DFT results

crystal  symmetry  theory  result
tetragonal La2PtGa8 intermetallic  #123  DFT (r2SCAN)  imaginary dielectric function ε2 (interband only) at 3 eV 9.3; imaginary dielectric function ε2 (interband only) at 5 eV 8.3
trigonal barium titanium tantalum oxide Ba3Ti2TaO9  #164  r2SCAN+U  Ti magnetic moment 0.35 μ_B; Ta magnetic moment 0.05 μ_B